* In4PSb3 in I-42m, #121: PET-OMAD-S (machine-learned potential) formation enthalpy -0.1 eV/atom
* Ti3V3C in Fd-3m: r2SCAN meta-GGA per-atom electron population of the occupied Ti(3d) states 2.9, E_F-referenced center of mass of the occupied Ti 3d partial DOS -1.48 eV, per-atom electron population of the occupied V(3d) states 4.0, E_F-referenced center of mass of the occupied V 3d partial DOS -1.30 eV, per-atom electron population of the occupied C(2p) states 3.4, E_F-referenced center of mass of the occupied C 2p partial DOS -3.17 eV
* Na3AsBr6 in P21/c, #14: r²SCAN with spin–orbit coupling r²SCAN bandgap including SOC 3.12 eV
* Sc3InN4 in Pmmm, #47, biaxial ε_∥ = +1.2%, (010) plane: r2SCAN meta-GGA lowest ω_opt(Γ) (< 0 if imaginary) 119.7 cm⁻¹
* IrO2 in P42/mnm, #136, (210) surface plane: r2SCAN meta-GGA surface energy σ 2.1 J/m^2
* Sr2P3 in P21/c, #14: r²SCAN with spin–orbit coupling valence-band spin splitting 0.00 meV, valence-band spin-splitting constant 0.00 eV Å, conduction-electron spin splitting 0.00 meV, spin-splitting coefficient α_CB 0.00 eV Å
* Ce2Ir3Si5 in Ibam, #72: r2SCAN meta-GGA per-atom electron population of the occupied Si(3p) states 2.7, E_F-referenced center of mass of the occupied Si 3p partial DOS -4.03 eV
* Rb2KGa3F12 in R-3m, #166: HSE06 hybrid DFT calculated E_g^dir 8.04 eV, calculated band gap including spin-orbit coupling 8.00 eV